| Compound | Symmetry | Method | Calculated energy band gap [eV] |
|---|---|---|---|
| Mg8Ag6AlSn | I4/mmm | TM | 0.00 |